Simulation summary

[PBEsol] MnRb2H4 (space group No. 139) (remark: not the ground state): volume of the unit cell (Z = 2) = 232.2 Å³
[vdW-DF3-opt2] cubic perovskite IrBaO3: cell volume V (Z = 1) = 65.35 Å³, volume per atom = 13.07 Å³
[PBE+D3(BJ)] tetragonal BiOCl: cell volume = 112.2 Å³, number of atoms in the cell = 6
[PET-MAD-S 1.6 (machine-learned potential)] ordered K0.75Na0.25Au2 (space group No. 156): volume of the unit cell (12 atoms) = 267.3 Å³
[r²SCAN+rVV10] La3AsTe3 (space group No. 161): cell volume V (hexagonal axes) = 1298 Å³, number of formula units Z = 6
[HSE06] Sn2Li2KCsS4 (space group No. 8): volume of the conventional unit cell = 585.6 Å³, number of formula units Z = 2
[PBEsol] body-centered cubic Ta: unit cell volume (2 atoms) = 35.30 Å³
[PET-OMAD-S (machine-learned potential)] SiSn (space group P3m1): volume of the conventional unit cell = 1022 Å³, number of formula units Z = 19, volume per atom = 26.89 Å³
[HSE06] Nb5MnRh4 (space group P4/mmm): unit cell volume = 152.3 Å³, number of formula units Z = 1, volume per atom = 15.23 Å³
[r2SCAN] HgAgCa2F8 (space group No. 2): unit-cell volume = 166.2 Å³, number of formula units Z = 1
[r2SCAN] RhScAs (space group No. 216): cell volume (12 atoms) = 220.0 Å³, volume per atom = 18.33 Å³
[PBEsol] Ni2HfSi2 (space group No. 69): unit-cell volume = 264.7 Å³, number of atoms in the cell = 20